Ga(NO2)(NO3)4 (I-4) / DD-RSH-CAM with spin-orbit coupling / calculated band gap Eg: 7.48 eV
Ge3Si5 (P-43m) / DFT-LDA / mean atomic volume: 20.6 Å3/atom
AgBaP₃O₉ (#19) / r²SCAN / position of the strongest infrared absorption band: 982 cm^-1 / intensity of the strongest IR band: 1183 km/mol / sum of infrared (IR) band intensities: 8527 km/mol / max. polar LO freq.: 1310 cm^-1
amorphous 39.6Ta₂O₅·31.3SiO₂·9.7Al₂O₃·19.4TiO₂ / r2SCAN with HSE06's shift (remark: a learned potential made the glass) / calculated Tauc gap energy ET: 4.578 eV / optical constant n at 633 nm: 1.940
Ga₄Cu₃Sc₂ (#64) / r²SCAN / mean Bader effective charge QB of Sc: 1.52 e / mean Bader effective charge QB of Cu: -0.52 e / mean Bader effective charge QB of Ga: -0.37 e
AlYIn (#189), in the unit cell of InYZn / GGA-PBEsol / DOS within ~0.2 eV of EF: 0.587 states/eV per atom
Y₂SrBaO₅ (#8) / r²SCAN / average distance between Ba and its 7 nearest neighbours: 2.734 Å / average distance between Sr and its 7 nearest neighbours: 2.659 Å
PbSi3Te4 (R3m), gap: own, wavelength: 248, period: 100, width: 30, height: 150 / r2SCAN+rVV10, with independent particles / index of refraction of the film at 248 nm: 1.46 / film k at 248 nm: 2.38
MnCuFr₂Cl₆ (#139) / r2SCAN + SOC / spin part of the magnetisation: 0.18 T
ErPSe4 (P-1) / r²SCAN / mean atomic volume: 28.2 Å3/atom
MgGeB2O6 (C2/c) / r²SCAN / main component Vzz of the EFG tensor at Mg: 0.98 ×10²¹ V/m² / Mg quadrupolar asymmetry parameter ηQ: 0.06 / absolute value of eQV_zz/h at the magnesium nucleus: 4.72 MHz / highest Mg NQR frequency: 1.41 MHz / main component Vzz of the EFG tensor at Ge: -14.9 ×10²¹ V/m² / Ge quadrupolar asymmetry parameter ηQ: 0.13
RuMoTi₆ (#139) / r²SCAN / E_f: -0.20 eV/atom